Calculated properties

hybrid DFT (HSE06) run on Zn2In2O5 (#8) finished: theoretical band gap = 2.44 eV [experiment: Zn2In2O5 (phase not stated): band gap 2.9 eV (3.6e+20 carriers per cm³)]
hybrid DFT (HSE06) run on Sr2PtH6 (#64), (110) slab, film thickness 5.1 Å finished: surface ionization energy = 5.04 eV
r²SCAN+rVV10 run on InAsS4 (I-4) finished: field gradient Vzz (In) = 6.25 ×10²¹ V/m², field gradient's asymmetry (In) = 0.00, quadrupole coupling size (In) = 117 MHz, highest NQR line (In) = 19.5 MHz, field gradient Vzz (As) = 0.38 ×10²¹ V/m², field gradient's asymmetry (As) = 0.00
r²SCAN+rVV10 run on Rb2Cd5As4 (#63) finished: bulk modulus = 43 GPa
DFT (r2SCAN) run on Sc13Co2 (#2) finished: electrons per atom (filled shells, Sc 3d) = 1.9, band centre from the Fermi level (filled shells, Sc 3d) = -1.18 eV, electrons per atom (filled shells, Co 3d) = 8.0, band centre from the Fermi level (filled shells, Co 3d) = -2.16 eV
DFT (r2SCAN) run on Zr2Fe3Ni (#166) finished: log moment slope with log volume = 1.27, hydrostatic bulk modulus = 143 GPa
DFT (r2SCAN) run on TaCo2Zn (Fm-3m) finished: largest spin moment within a sphere = 1.27 μB
r²SCAN + spin-orbit coupling run on C8H9ClN4O (P-1) finished: valence spin splitting = 0.00 meV, valence spin splitting coefficient α = 0.00 eV Å, conduction spin splitting = 0.00 meV, conduction spin splitting coefficient α = 0.00 eV Å